With HSE06+D3, we obtain for ZrSe2S in P2_1/m a unit-cell volume of 171.1 Å³, a number of formula units Z of 2 and a volume per atom of 21.39 Å³.
Calculations on LiBa2CuP2 in P-6m2 with r²SCAN+D3(BJ) yield a unit-cell volume (Z = 1) of 143.1 Å³ and a volume per atom of 23.85 Å³.
With DFT-r2SCAN, we obtain for Li5Hf2F13 in C2/m a unit-cell volume of 452.4 Å³ and a number of atoms in the cell of 40.
Calculations on PbZr2SnO6 in R3m with r²SCANh yield a unit-cell volume (hexagonal axes) of 439.2 Å³, a number of formula units Z of 3 and a volume per atom of 14.64 Å³.
With PET-OMAD-S (machine-learned potential), we obtain for C15 ZrV2 a unit-cell volume of 381.6 Å³ and a number of atoms in the cell of 24.
With DFT-r2SCAN, we obtain for La3Ga4AmO12 in Pm a unit-cell volume (20 atoms) of 235.0 Å³ and a volume per atom of 11.75 Å³.
Calculations on BiRuS in P2_13 with DFT-r2SCAN yield a unit-cell volume of 232.2 Å³ and a number of formula units Z of 4.
Calculations on Ba8LaYS10 in P4 with DFT-PBEsol yield a unit-cell volume of 590.2 Å³ and a number of atoms in the cell of 20.
With DFT-r2SCAN, we obtain for HfZrZn17 in R3m a unit-cell volume (hexagonal axes) of 833.9 Å³ and a number of formula units Z of 3.
With SevenNet-l3i5 (machine-learned potential), we obtain for ZrGeO4 in P2_1/c a unit-cell volume of 137.2 Å³ and a number of atoms in the cell of 12.
Calculations on B4P2AsSb in P-4m2 with DFT-r2SCAN yield a unit-cell volume (8 atoms) of 108.9 Å³ and a volume per atom of 13.62 Å³.
Calculations on Fe4CoPd2Ni in P4/mmm with EAM (force field) yield a unit-cell volume of 99.87 Å³ and a number of formula units Z of 1.
With SevenNet-0+D3(BJ) (machine-learned potential), we obtain for Cs3AuO in P6_3/mmc a unit-cell volume of 368.3 Å³ and a number of formula units Z of 2.
With LAK, we obtain for MgBe2P2 in P-3m1 a unit-cell volume (5 atoms) of 71.40 Å³.
With r²SCAN+U, we obtain for PbLa2MnO6 in Fm-3m a unit-cell volume (Z = 4) of 558.4 Å³ and a volume per atom of 13.96 Å³.
Calculations on SrIrRhO6 in P-31c with MACE-MPA-0 (machine-learned potential) yield a unit-cell volume of 261.4 Å³ and a number of formula units Z of 2.